Simulation summary

Ag2GeSeTe2 (space group Cmc21, no. 36), (100) surface; r2SCAN (remark: on (100), next to Ge and Se); dissociative chemisorption energy of H2 with fragments on neighbouring sites at the r²SCAN level 0.78 eV; r2SCAN transition-state energy for H2 dissociation 1.34 eV